Calculated properties

strontium aluminate (SrAl$_2$O$_4$) in No. 178 | r²SCAN | ⟨ε$_∞$⟩ 2.76